tetragonal Mn₃Ni₅ in No. 139 was studied in MACE-MPA-0 (machine-learned potential), where its volume of the conventional unit cell (Z = 2) equals 192.1 Å³ and its volume per atom equals 12.01 Å³.
tetragonal Mg₂SSe in No. 122 was studied in PET-OMAD-S (machine-learned potential), where its volume of the conventional unit cell equals 388.3 Å³, its number of formula units Z equals 4 and its volume per atom equals 24.27 Å³.
Within r2SCAN meta-GGA, tetragonal GaCo₂Zr₅ in No. 140 is found to have a unit cell volume of 603.2 Å³ and a number of atoms in the cell of 32.
6R-TaS₂ was studied in r2SCAN+rVV10, where its unit cell volume (hexagonal axes) equals 348.7 Å³ and its number of formula units Z equals 6.
RbV2S2O in P4/mmm was studied in DFT (PBEsol), where its unit-cell volume equals 106.8 Å³, its number of atoms in the cell equals 6 and its volume per atom equals 17.81 Å³.
hexagonal TiS in No. 187 was studied in DFT-LDA, where its volume of the unit cell (2 atoms) equals 27.97 Å³.
Within SevenNet-l3i5 (machine-learned potential), trigonal Zn₂CaSb₂ in No. 164 is found to have a volume of the unit cell of 131.1 Å³ and a number of formula units Z of 1.
tetragonal NiCeBN in No. 129 was studied in r2SCAN meta-GGA, where its volume of the unit cell (Z = 2) equals 96.64 Å³ and its volume per atom equals 12.08 Å³.
Within r2SCAN meta-GGA, rhombohedral Ir₁₂CaB₆ in No. 166 is found to have a unit cell volume (hexagonal axes) of 736.4 Å³ and a number of formula units Z of 3.
cubic PbAl₃ in No. 221 was studied in PET-OMAD-S (machine-learned potential), where its volume of the conventional unit cell equals 81.78 Å³ and its number of formula units Z equals 1.
Within optB88-vdW, trigonal WNbSSe₃ in No. 156 is found to have a conventional cell volume (Z = 2) of 257.2 Å³ and a volume per atom of 21.43 Å³.
CaTiIrGa in F-43m was studied in SCAN, where its unit cell volume (16 atoms) equals 260.9 Å³.
A15 GaV₃ was studied in SCAN, where its unit-cell volume (Z = 2) equals 110.5 Å³ and its volume per atom equals 13.81 Å³.
MoIr2Al in P4/mmm was studied in PET-OMAD-S (machine-learned potential), where its volume of the conventional unit cell (4 atoms) equals 55.89 Å³.
Within PET-MAD-S 1.6 (machine-learned potential), monoclinic Pb₃Rb₂Te₅ in No. 12 is found to have a cell volume V of 810.9 Å³ and a number of atoms in the cell of 20.
Within SevenNet-l3i5 (machine-learned potential), rhombohedral GaCu₃Ca₂ in No. 166 is found to have a cell volume V (hexagonal axes, Z = 3) of 327.6 Å³.
Within WC, orthorhombic HgAuCsTe₂ in No. 67 (remark: doubtful: it relaxed to a cell whose proportions differ from the given one's by over 8%) is found to have a cell volume of 659.6 Å³, a number of formula units Z of 4 and a volume per atom of 32.98 Å³.
Within r2SCAN+rVV10, monoclinic Fe₃MnBa₈S₁₆ in No. 6 is found to have a unit cell volume of 716.8 Å³, a number of atoms in the cell of 28 and a volume per atom of 25.60 Å³.
Within r2SCAN+rVV10, tetragonal In₂CdSe₄ in No. 121 is found to have a cell volume (14 atoms) of 397.2 Å³ and a volume per atom of 28.37 Å³.
Within r2SCAN+U+rVV10, trigonal InNiKCl₆ in No. 149 is found to have a unit-cell volume of 239.8 Å³ and a number of atoms in the cell of 9.
Within rigid-ion Morse (force field), MgSiO3 in Pbcn is found to have a unit cell volume of 441.3 Å³ and a number of atoms in the cell of 40.
Within DFT-LDA, monoclinic BiLaLi₂Se₂S₂ in No. 10 is found to have a unit cell volume (Z = 1) of 177.5 Å³.
Within r2SCAN meta-GGA, Rb4RuO4 in C2/m is found to have a unit cell volume (Z = 2) of 382.1 Å³ and a volume per atom of 21.23 Å³.
Within PET-OMat-S+D3(BJ) (machine-learned potential), Li3GaN2 in I41/amd is found to have a volume of the conventional unit cell of 525.3 Å³ and a number of formula units Z of 8.